First-principles data

## NiNdO2 [P4/mmm, tetragonal]
r2SCAN+U results
remark: 4f levels left out
calculated band gap: 0.0 eV

## Ti4InTe8 [R3m, rhombohedral]
hybrid DFT (HSE06) results
calculated band gap: 0.7 eV

## VAl2O5 [C2/c, monoclinic]
r2SCANh results
calculated band gap: 2.4 eV

## ordered GaAs0.25P0.75 [P-43m, cubic]
hybrid DFT (HSE06) results
calculated band gap: 1.9 eV
experiment: GaAs0.25P0.75 (alloy, F-43m): band gap = 2.12 eV (300 K, indirect, single-crystal epitaxial film, optical measurement)

## CuGa(Te1−xSex)2 (x = 0.75) [I-42d, tetragonal], random substitutional alloy
hybrid DFT (HSE06) results
calculated band gap: 1.2 eV

## Al3Ca2 [Immm, orthorhombic]
HISS results
calculated band gap: 0.0 eV

## ordered In0.75Ga0.25Se0.5S0.5 [Cm, monoclinic], at 1.5 GPa
HLE16 results
calculated band gap: 1.6 eV

## ordered Zn0.75Hg0.25Se [Cm, monoclinic]
AM05+U results
calculated band gap: 0.6 eV

## ordered MgBe2S1.5Se1.5 [P3m1, trigonal]
r2SCAN+rVV10 results
calculated band gap: 3.5 eV

## Ag2BaSiS3Se [P1, triclinic]
hybrid DFT (HSE06) results
calculated band gap: 1.8 eV

## MnCaCsCl6 [C2, monoclinic]
hybrid DFT (HSE06) results
calculated band gap: 2.0 eV

## W2Si3As3SeS3 [R3]
hybrid DFT (HSE06) results
calculated band gap: 1.4 eV

## TaSbO4 [Pnna, orthorhombic]
GW (G0W0 from r2SCAN) results
calculated band gap: 4.7 eV
experiment: TaSbO4 (phase not stated): band gap = 3.7 eV (powder)

## Cd3TeS2 [C2, monoclinic]
HSEsol results
calculated band gap: 1.3 eV

## Li2SnI6 [P-31m]
hybrid DFT (HSE06) results
calculated band gap: 1.4 eV

## CaSrNCl [P21/m, monoclinic]
hybrid DFT (HSE06) results
calculated band gap: 3.1 eV

## HgxCd1−xTe (x = 0.886) [F-43m, cubic], random substitutional alloy
hybrid DFT (HSE06) results
calculated band gap: 0.1 eV

## AgThLiAs2 [P3m1, trigonal]
DD-r2SCANH with spin-orbit coupling results
calculated band gap: 1.3 eV

## Ag2ZrCl6 [R-3], (10-11) surface, 10.9 Å film
DFT-PBEsol results
calculated band gap: 2.4 eV